DFT results

Hg₉O₈Cl₂ in No. 2 was studied in r²SCAN+D4, where its unit-cell volume (Z = 1) equals 345.0 Å³.